First-principles data

r2SCAN0 gives Ga2(SO4)F4 (No. 23) a conventional cell volume of 235.6 Å³, a number of formula units Z of 2 and a volume per atom of 10.71 Å³.